DFT results

| formula | symmetry | theory | CIELAB lightness | a* value | b* | chroma C* |
|---|---|---|---|---|---|---|
| Ra$_4$TeI$_5$ | Immm, #71 | r²SCAN+rVV10 | 34 | -2 | -7 | 8 |
| Ca2IrAuN | P4/mmm | r²SCAN | 79 | 1 | 1 | 2 |
| Gd2PtAl6Si4 | R-3m | r²SCAN | 76 | 2 | 3 | 4 |
| Ti$_2$RhPt | P4/mmm, #123 | r²SCAN | 78 | 2 | 4 | 4 |
| La$_3$HfP$_5$ | P6$_3$/mcm, #193 | r²SCAN | 71 | 0.00 | 1 | 1 |
| Ca3Zn9In2 | Immm | r²SCAN | 86 | 0.00 | 2 | 2 |
| Ag4Zn8Al | Pmm2 | r²SCAN | 85 | 1 | -2 | 3 |
| Cu2GaAl2 | Pmmn | r²SCAN | 83 | -1 | -3 | 3 |